Simulation summary

When the TiNbN$_2$ (110) surface [No. 123] (TiNbN$_2$ termination above TiNbN$_2$) is calculated with r²SCAN, the outer atoms move out from slab middle (Ti) is -0.16 Å and the outer atoms move out from slab middle (Nb) is -0.13 Å.

When the (14-50) surface of BaGeF6 [R-3] (ending in F (out of BaGeF2) over half a plane of F, half a plane of F, BaGeF (out of BaGeF2) and 2 F) is calculated with r²SCAN, the outer atoms move out from slab middle (F) is -0.04 Å.